First-principles data

## monoclinic AuMgLaTe₃ (space group P2₁/m, No. 11)
r²SCAN+rVV10 results
mean Bader basin volume (La): 23.1 Å³
mean Bader basin volume (Mg): 6.8 Å³
mean Bader basin volume (Au): 22.5 Å³
mean Bader basin volume (Te): 39.6 Å³

## monoclinic FeRbH₄ (space group C2/m, No. 12)
r²SCAN results
mean Bader basin volume (Rb): 28.7 Å³
mean Bader basin volume (Fe): 11.4 Å³
mean Bader basin volume (H): 8.7 Å³

## Ce2PuHf3N6 (space group C2/m)
r²SCAN results
mean Bader basin volume (Ce): 17.6 Å³
mean Bader basin volume (Pu): 18.2 Å³
mean Bader basin volume (Hf): 10.9 Å³
mean Bader basin volume (N): 12.6 Å³

## tetragonal InBa₂O₃F (space group P4/nmm, No. 129)
r²SCAN results
mean Bader basin volume (Ba): 24.5 Å³
mean Bader basin volume (In): 11.6 Å³
mean Bader basin volume (O): 14.7 Å³
mean Bader basin volume (F): 16.9 Å³

## CsNBr (space group P-3m1)
r²SCAN+rVV10 results
mean Bader basin volume (Cs): 40.0 Å³
mean Bader basin volume (N): 18.8 Å³
mean Bader basin volume (Br): 46.7 Å³

## trigonal InCd₂Cs₃Br₈ (space group P3̄m1, No. 164)
r²SCAN+rVV10 results
mean Bader basin volume (Cs): 43.0 Å³
mean Bader basin volume (Cd): 21.6 Å³
mean Bader basin volume (In): 27.2 Å³
mean Bader basin volume (Br): 44.4 Å³

## tetragonal SnGaAu₂Ba (space group I4̄m2, No. 119)
r²SCAN results
mean Bader basin volume (Ba): 26.6 Å³
mean Bader basin volume (Au): 28.0 Å³
mean Bader basin volume (Ga): 18.8 Å³
mean Bader basin volume (Sn): 23.0 Å³

## monoclinic TaPbF₇ (space group P2₁/m, No. 11)
r²SCAN results
mean Bader basin volume (Pb): 20.0 Å³
mean Bader basin volume (Ta): 8.6 Å³
mean Bader basin volume (F): 13.3 Å³

## CaLaAlO4 (space group I4mm)
r²SCAN results
mean Bader basin volume (Ca): 11.6 Å³
mean Bader basin volume (La): 17.2 Å³
mean Bader basin volume (Al): 3.1 Å³
mean Bader basin volume (O): 13.2 Å³

## triclinic BiPb₂Ba₃O₉ (space group P1̄, No. 2)
r²SCAN results
mean Bader basin volume (Ba): 23.6 Å³
mean Bader basin volume (Pb): 13.9 Å³
mean Bader basin volume (Bi): 13.3 Å³
mean Bader basin volume (O): 14.3 Å³

## monoclinic Au₂NiBa₈ (space group C2/m, No. 12)
r²SCAN+rVV10 results
mean Bader basin volume (Ba): 51.1 Å³
mean Bader basin volume (Ni): 38.8 Å³
mean Bader basin volume (Au): 47.4 Å³

## rhombohedral ReLi₂O₃ (space group R3̄c, No. 167)
r²SCAN results
mean Bader basin volume (Li): 2.7 Å³
mean Bader basin volume (Re): 11.5 Å³
mean Bader basin volume (O): 11.9 Å³

## cubic Cu₃Nd₃Sb₄ (space group I4̄3d, No. 220)
r²SCAN results
mean Bader basin volume (Nd): 20.1 Å³
mean Bader basin volume (Cu): 16.1 Å³
mean Bader basin volume (Sb): 30.8 Å³

## orthorhombic SnPt₃Rh₂ (space group Fddd, No. 70)
r²SCAN results
mean Bader basin volume (Rh): 14.8 Å³
mean Bader basin volume (Pt): 16.5 Å³
mean Bader basin volume (Sn): 13.9 Å³

## tetragonal Co₄Ce₂GeP₃ (space group P4̄m2, No. 115)
r²SCAN results
mean Bader basin volume (Ce): 17.8 Å³
mean Bader basin volume (Co): 11.8 Å³
mean Bader basin volume (Ge): 14.2 Å³
mean Bader basin volume (P): 16.1 Å³

## MnPd3Cu2 (space group Cmmm)
r²SCAN results
mean Bader basin volume (Mn): 10.6 Å³
mean Bader basin volume (Pd): 16.4 Å³
mean Bader basin volume (Cu): 11.2 Å³

## orthorhombic Ca₄N₂S (space group Cmcm, No. 63)
r²SCAN results
mean Bader basin volume (Ca): 13.9 Å³
mean Bader basin volume (N): 22.3 Å³
mean Bader basin volume (S): 32.3 Å³

## monoclinic InYLi₂S₄ (space group P2/m, No. 10)
r²SCAN results
mean Bader basin volume (Li): 3.9 Å³
mean Bader basin volume (Y): 13.9 Å³
mean Bader basin volume (In): 15.1 Å³
mean Bader basin volume (S): 30.1 Å³

## tetragonal Cu₂SrGeP (space group I4mm, No. 107)
r²SCAN results
mean Bader basin volume (Sr): 17.2 Å³
mean Bader basin volume (Cu): 14.2 Å³
mean Bader basin volume (Ge): 20.1 Å³
mean Bader basin volume (P): 21.4 Å³

## tetragonal Hf₃Se (space group I4̄, No. 82)
r²SCAN results
mean Bader basin volume (Hf): 19.1 Å³
mean Bader basin volume (Se): 22.6 Å³

## tetragonal SnBaAs₂ (space group I4̄2d, No. 122)
r²SCAN+rVV10 results
mean Bader basin volume (Ba): 29.5 Å³
mean Bader basin volume (Sn): 24.2 Å³
mean Bader basin volume (As): 35.4 Å³

## hexagonal Cu₃Mg (space group P6₃/mmc, No. 194)
r²SCAN results
mean Bader basin volume (Mg): 5.3 Å³
mean Bader basin volume (Cu): 15.6 Å³

## rhombohedral FeMnY₂ (space group R3m, No. 160)
r²SCAN+rVV10 results
mean Bader basin volume (Y): 25.6 Å³
mean Bader basin volume (Mn): 21.7 Å³
mean Bader basin volume (Fe): 21.8 Å³

## orthorhombic AcH(CN₂) (space group Cmcm, No. 63)
r²SCAN results
mean Bader basin volume (Ac): 22.6 Å³
mean Bader basin volume (C): 6.2 Å³
mean Bader basin volume (N): 15.7 Å³
mean Bader basin volume (H): 12.4 Å³